Calculated properties

YPdRuO5 (P2_1/c)
functional: PET-OMat, harmonic, at constant volume, on a structure that the potential relaxed and DFT didn't
harmonic heat capacity at 298 K by a learned potential: 160.0 J/(mol K)

InTa3N6 (C2/m)
functional: PET-MAD, harmonic, at constant volume, on a structure that the potential relaxed and DFT didn't
harmonic heat capacity at 298 K by a learned potential: 184 J/(mol K)

Ir2WTe6 (P-1)
functional: PET-MAD, harmonic, at constant volume, on a structure that the potential relaxed and DFT didn't
harmonic heat capacity at 298 K by a learned potential: 216.9 J/(mol K)

RbSr2AsI2 (P-3m1)
functional: PET-MAD, harmonic, at constant volume, on a structure that the potential relaxed and DFT didn't
harmonic heat capacity at 298 K by a learned potential: 147.0 J/(mol K)

MgHfAl (Cmcm)
functional: PET-MAD, harmonic, at constant volume, on a structure that the potential relaxed and DFT didn't
harmonic heat capacity at 298 K by a learned potential: 69.0 J/(mol K)

CaCo3Cu5 (P3m1)
functional: PET-OMat, harmonic, at constant volume, on a structure that the potential relaxed and DFT didn't
harmonic heat capacity at 298 K by a learned potential: 212.4 J/(mol K)

AgLaMgSe3 (Pnma)
functional: PET-MAD, harmonic, at constant volume, on a structure that the potential relaxed and DFT didn't
harmonic heat capacity at 298 K by a learned potential: 144.6 J/(mol K)

YBiO (P4/nmm)
functional: PET-MAD, harmonic, at constant volume, on a structure that the potential relaxed and DFT didn't
harmonic heat capacity at 298 K by a learned potential: 67.5 J/(mol K)